DFT results

When Ga₄Ti₂Sc [I4/mmm, #139] is calculated with DFT (r2SCAN), the magnetic moment per atom is 0.0 μ_B/atom.

We ran DFT (r2SCAN) on RuGdCa₂O₆ [P2₁/c, #14] and found that its magnetic moment per atom is 0.0 μ_B/atom.

When Sc3AgIn2 [P4/mmm] is calculated with DFT (r2SCAN), the magnetic moment per atom is 0.0 μ_B/atom.

We ran DFT (PBEsol) on IrMnBaAs₂ [I4̄m2, #119] (remark: not the ground state) and found that its magnetic moment per atom is 0.5 μ_B/atom.

When IrBi₂CaO₈ [Cmmm, #65] is calculated with DFT (r2SCAN), the magnetic moment per atom is 0.0 μ_B/atom.

We ran OFR2 on VMg₂O₄ [C2/m, #12] and found that its magnetic moment per atom is 0.1 μ_B/atom.

When Fr2KEuBr6 [Fm-3m] is calculated with r2SCAN+rVV10, the magnetic moment per atom is 0.6 μ_B/atom.

We ran r2SCAN+U on PtCu₄O₅ [P2/m, #10] and found that its magnetic moment per atom is 0.0 μ_B/atom.

We ran DFT (r2SCAN) on OsPuH₅ [Cmcm, #63] and found that its magnetic moment per atom is 0.0 μ_B/atom.

When double perovskite WNiSr₂O₆ [I4/m, #87] is calculated with r2SCAN+U+rVV10, the magnetic moment per atom is 0.0 μ_B/atom.

We ran HISS on VSeBr [P2₁/m, #11] (at 4 GPa) and found that its magnetic moment per atom is 0.7 μ_B/atom.

When Pd₃Ni₂Fe₃ [Pmmm, #47] is calculated with DFT (r2SCAN), the magnetic moment per atom is 1.5 μ_B/atom.

When MnCu₆Cs₈F₃₀ [Fm3̄m, #225] is calculated with r2SCAN+U (remark: the magnetic order is undecided), the magnetic moment per atom is 0.1 μ_B/atom.

When Ni₅PdCo₃Fe₃ [Pmm2, #25] is calculated with DFT (PBEsol), the magnetic moment per atom is 1.4 μ_B/atom.

We ran DFT (r2SCAN) on CuK₂P₂O₇ [Pnma, #62] and found that its magnetic moment per atom is 0.0 μ_B/atom.

We ran DFT (r2SCAN) on RbBrO₃ [R3m, #160] and found that its magnetic moment per atom is 0.0 μ_B/atom.

When pyrochlore Tc₂Eu₂O₇ is calculated with DFT (r2SCAN), the magnetic moment per atom is 1.4 μ_B/atom.

When Zr₂YKTe₆ [P3̄1m, #162] is calculated with DFT (r2SCAN), the magnetic moment per atom is 0.0 μ_B/atom.

We ran DFT (r2SCAN) on Co2GaGe [P21] and found that its magnetic moment per atom is 0.3 μ_B/atom.

We ran DFT (r2SCAN) on Zn3In36CrN40 [Pm] and found that its magnetic moment per atom is 0.0 μ_B/atom.

We ran DFT (r2SCAN) on Sc₄GeSe₂ [Cmcm, #63] and found that its magnetic moment per atom is 0.1 μ_B/atom.

When BeCu₂SiO₄ [I4̄2m, #121] is calculated with r2SCAN+rVV10, the magnetic moment per atom is 0.0 μ_B/atom.

When Rh₃Mn₂Ge [P6₃/mmc, #194] (on the lattice of Mn2Co3Ge) is calculated with DFT (LDA), the magnetic moment per atom is 1.1 μ_B/atom.

When GaV₁₁ [Immm, #71] is calculated with DFT (r2SCAN), the magnetic moment per atom is 0.0 μ_B/atom.